| crystal | symmetry | system | theory | energy of formation [eV/atom] | lab value |
|---|---|---|---|---|---|
| CaLaPbSn5 | Pmmm | 2 + 2 superlattice | GGA-PBEsol | -0.5 | - |
| Ba3MnFe2O9 | P-6m2 | - | r2SCAN meta-GGA | -2.4 | - |
| PTe$_2$Ti$_2$ | R$\bar{3}$m, #166 | - | optB86b-vdW | -0.9 | - |
| CaCdBi$_2$ intermetallic | I4/mmm, #139 | - | r2SCAN+rVV10 | -0.5 | - |
| ordered K$_{0.5}$Na$_{0.5}$H | P4/mmm, #123 | - | r2SCAN meta-GGA | -0.2 | - |
| barium nickel fluoride | Cmc2$_1$, #36 | - | GGA-PBE | -2.8 | - |
| NaCu$_4$Sb$_2$ (sodium copper antimonide) | R$\bar{3}$m, #166 | - | r2SCAN meta-GGA | -0.1 | - |
| BaRuH$_8$ (barium ruthenium hydride) | Cmcm, #63 | - | r2SCAN meta-GGA | -0.3 | - |
| CsBaPd4As4 | P4/mmm | - | r2SCAN meta-GGA | -0.7 | - |
| magnesium nitride | P$\bar{4}$m2, #115 | - | r2SCAN meta-GGA | -0.6 | Mg3N2 (Ia-3): formation enthalpy = -110.7 kcal/mol (from heat of explosion of lead azide-metal powder mixtures, explosion calorimetry) |
| Zr$_2$MoPd intermetallic | P4/mmm, #123 | - | r2SCAN meta-GGA | -0.4 | - |
| BaIrGe$_3$ (barium iridium germanide) | I4mm, #107 | - | r2SCAN meta-GGA | -0.6 | - |
| Cs$_4$Sn$_3$Br$_{12}$ (cesium tin bromide) | R3m, #160 | - | r2SCAN+rVV10 | -1.4 | - |
| lead carbonate | R3m, #160 | - | r2SCAN+rVV10 | -1.5 | PbCO3 (cerussite, Pnma): formation enthalpy = -700 kJ/mol (298 K) |
| LiHoAs$_2$ (lithium holmium arsenide) | P4/nmm, #129 | - | GGA-PBE | -1.0 | - |
| BNReTh | P4/nmm, #129 | - | r2SCAN meta-GGA | -1.0 | - |